Simulation summary

We ran r²SCAN on B2NP in P3m1 (+1% biaxial strain in the (10-10) plane) and found that its lowest ω_opt(Γ) (< 0 if imaginary) is 289.9 cm⁻¹.

We ran HSE on O6 Sn1 Te1 Zn1 in P3̄1c, no. 163 and found that its calculated band gap is 2.52 eV.